First-principles data

We ran the study of a defect in HSE06 (with r2SCAN's lattice and size correction) on interstitial H in LaCu3S3 [Pnma] and found that its E_C − E_D (HSE06) is 1.18 eV, its HSE06 acceptor ionisation energy of the defect, measured from the top of the valence band is 0.69 eV, its HSE06 energy separation between the deepest defect level and the nearest band edge is 0.69 eV and its formation energy of interstitial H⁺ at the valence band maximum (HSE06, relative to H2 gas) is 1.12 eV.
We ran r2SCAN on Ca3Nd2PuN6 [C2/m] and found that its electron band mass is 6.30 mₑ.
When jadarite (NaLiHSiB3O8) is calculated with HSE06, the modulus of elasticity in shear (isotropic) is 37.5 GPa, the Young's modulus of a randomly oriented polycrystal is 91.8 GPa, the orientation-averaged Poisson's ratio is 0.225, the elastic stiffness constant C11 is 124 GPa, the elastic stiffness constant C12 is 25.7 GPa and the elastic stiffness constant C13 is 9.6 GPa.
We ran r2SCAN+rVV10 on Fr2NbSCl5 [I4mm, No. 107] and found that its modulus of elasticity in shear is 7.2 GPa, its elastic modulus is 18.5 GPa, its Poisson coefficient is 0.30, its density is 4.45 g/cm³, its B is 15.2 GPa and its A^U is 0.47.